Computed values

Crystal	Theory	Remark	Result
Mg$_{2}$Si(111) (Fm$\bar{3}$m)/WO$_{3}$(001) (P4/nmm)	r2SCAN+rVV10	-	separation work 1.45 J/m²; minimum interfacial distance 1.73 angstrom
film of CuAu(101) on Zr-ended CaZrO$_{3}$(010)	r2SCAN+rVV10	this method failed a lab check: a work of adhesion's change between two substrates	ideal work of separation (W$_{sep}$) 1.13 J/m²; adhesion energy W$_{ad}$ (capped at twice the metal's surface energy) 1.13 J/m²; wetting angle θ 101 °